First-principles data

InB4N2As3 (R3m) by r2SCAN meta-GGA -> unit cell volume (hexagonal axes, Z = 3) 378.4 Å³
ZnCd2SeTe2 (C222, orthorhombic) by optPBE-vdW -> volume of the unit cell (12 atoms) 346.0 Å³, volume per atom 28.84 Å³
VZrP (I4/mmm, tetragonal) by r2SCAN meta-GGA -> unit cell volume 185.2 Å³, number of atoms in the cell 12
GaAuPdBa (R3m, rhombohedral) by HSE06 hybrid DFT -> volume of the unit cell (hexagonal axes) 299.9 Å³, number of atoms in the cell 12, volume per atom 24.99 Å³
GaIn2Sc3N6 (P-3m1, trigonal) by r2SCAN meta-GGA -> conventional cell volume (12 atoms) 137.5 Å³
ArCl2 (Ibam, orthorhombic) by r²SCAN+D3 -> unit cell volume (Z = 4) 418.7 Å³
Ca3TiO5 (I4/mcm) by MACE-MPA-0 (machine-learned potential) -> unit-cell volume 491.5 Å³, number of formula units Z 4
Pu2AgK3O9 (P-3m1, trigonal) by r2SCAN meta-GGA -> volume of the unit cell 228.3 Å³, number of formula units Z 1
Cd3ZnSeS2Te (Cm, monoclinic) by r2SCAN meta-GGA -> cell volume 431.3 Å³, number of formula units Z 2, volume per atom 26.96 Å³
In5CN4 (I4/m, tetragonal) by GFN1-xTB (tight binding) -> cell volume (Z = 2) 288.4 Å³
AlGa3Mg2O8 (R3m, rhombohedral) by DFT (PBEsol) -> unit cell volume (hexagonal axes) 425.3 Å³, number of formula units Z 3
zinc tantalate (R3, rhombohedral) by r2SCAN meta-GGA -> unit cell volume (hexagonal axes) 327.2 Å³, number of atoms in the cell 27